Calculated properties

[r2SCAN+U] Cu2Mn(AsO4)2 (P-1): theoretical band gap E_g = 1.03 eV
[r2SCAN] BaPtSn₃ (I4mm): theoretical band gap E_g = 0.00 eV
[HISS+SOC] InSn₃Bi (010) (P2₁/m), 8.0 Å thin film: theoretical band gap E_g = 0.00 eV
[HSE06] Rb4Ba3Bi(CO3)4SeF3 (Pmm2): theoretical band gap E_g = 1.51 eV